First-principles data

WSe₂ grown at 1100 °C (anion share 0.1) with Ti at a doping level of 10^18 cm⁻³ by VASP (PBEsol with hybrid band edges) (remark: in holes, at the solubility limit) -> base-10 logarithm of the doping limit per cm³ 17.47
arsenic-doped ZnTe containing 10 mol% CdTe, with a dopant concentration of 10^18.2 cm⁻³, grown at 500 °C and anion share 0.4 by our DFT code (r2SCAN) (remark: in holes, at the solubility limit) -> base-10 logarithm of the doping limit per cm³ 19.43
SnSe grown at 350 °C (anion share 1) with Na at a doping level of 10^17.5 cm⁻³ by VASP (PBEsol with hybrid band edges) (remark: in holes, at the solubility limit) -> base-10 logarithm of the doping limit per cm³ 19.62
ZnTe grown in a hydrogen ambient (10^−1 bar, 1000 °C, anion share 1) with Na at a doping level of 10^16 cm⁻³ and given a post-growth anneal at 500 °C by VASP (PBEsol) (remark: in holes, at the solubility limit) -> base-10 logarithm of the doping limit per cm³ 19.61
zinc-doped InSe containing 10 mol% GaSe, with a dopant concentration of 10^17.6 cm⁻³, grown at 650 °C and anion share 0.9 by our DFT code (r2SCAN) (remark: in holes, at the solubility limit) -> base-10 logarithm of the doping limit per cm³ 17.40
AlGaN of 90% aluminum composition grown at 1120 °C and Δμ(N) = −0.18 eV with 10^17.6 silicon atoms per cm³ by our DFT code (r2SCAN, Freysoldt) (remark: the most electrons that any dose of the donor gives) -> base-10 logarithm of the doping limit per cm³ 16.47
SnS, doped with 10^18.4 cm⁻³ Na, grown at 350 °C with anion share 1 by VASP (PBEsol) (remark: in holes, at the solubility limit) -> base-10 logarithm of the doping limit per cm³ 20.21
SnO grown in a hydrogen ambient (10^−2.5 bar, 400 °C, anion share 1) with Na at a doping level of 10^20.1 cm⁻³ and given a post-growth anneal at 275 °C by VASP (PBEsol) (remark: hydrogen from H2 or its compound with the anion, whichever gives it the lower chemical potential; in holes, at the solubility limit) -> base-10 logarithm of the doping limit per cm³ 19.36
BAs, doped with 10^19 cm⁻³ Be, grown at 800 °C with anion share 0.5 by VASP (PBEsol) (remark: in holes, at the solubility limit) -> base-10 logarithm of the doping limit per cm³ 19.67
350 °C-annealed GaSb with an AlSb content of 40% and germanium doping of 10^18.6 cm⁻³ (growth conditions: 450 °C, anion share 0.5, 10^−3 bar hydrogen) by VASP (PBEsol with hybrid band edges) (remark: in holes, at the solubility limit) -> base-10 logarithm of the doping limit per cm³ 19.06
4H-SiC with aluminum doping of 10^20.1 cm⁻³ for a growth temperature of 2200 °C and an anion share of 0 by our DFT code (r2SCAN) (remark: in holes, at the solubility limit) -> base-10 logarithm of the doping limit per cm³ 20.46
cubic BN:Be (N_Be = 10^19.25 cm⁻³, T_growth = 1700 °C, anion share = 1) by our DFT code (r2SCAN) (remark: in holes, at the solubility limit) -> base-10 logarithm of the doping limit per cm³ 19.56